## LaRh3P [P4mm, No. 99]
DFT-r2SCAN results
cell volume: 86.70 Å³
number of atoms in the cell: 5